Calculated properties

tetragonal KNbO3, (110)-plane biaxial strain: +2% by DD-RSH-CAM -> calculated band gap 3.80 eV
Pb4CdSnS6 (No. 164) by HSE06 -> volume 25.1 Å³/atom